orthorhombic Be1 Te2 Zn1 (Pmn2_1), mobile electrons by HSE06 + spin-orbit coupling → (S²σ/τ)_max at T = 300 K subject to abs(S) ≥ 100 μV/K 8.9 ×10¹⁰ W/(m K² s), (S²σ/τ)_max at T = 600 K subject to abs(S) ≥ 100 μV/K 43 ×10¹⁰ W/(m K² s)
rhombohedral In1 O3 Sc1 (R-3), tin on the indium site, optimal growth conditions for forming the defect by r2SCAN with HSE06 band edges → midgap formation energy -0.80 eV
trigonal Cs2 Lu1 S4 Tm1 (P-3m1) by r2SCAN+rVV10 shifted to the HSE06 gap → index of refraction at 589 nm for light polarized perpendicular to the c-axis 2.30, nc(589 nm) 2.25
tetragonal Ga1 N4 Zr4 (P4mm), neutral gallium vacancy defect, Ga-rich limit by r²SCAN → defect formation energy 0.39 eV